DFT results

| formula | symmetry | case | functional | superconducting temperature with 0.1 holes per atom in r2SCAN [K] | superconducting temperature by anisotropic theory with 0.1 holes per atom in r2SCAN [K] | electron-phonon coupling λ with 0.1 holes per atom in r2SCAN | logarithmic mean energy of the phonons that couple with 0.1 holes per atom in r2SCAN [meV] |
|---|---|---|---|---|---|---|---|
| tetragonal BeGeP2 | P-4m2 | carriers: holes, per-atom: 0.1 | DFT (r2SCAN) | 1.7 | 1.7 | 0.42 | 31.0 |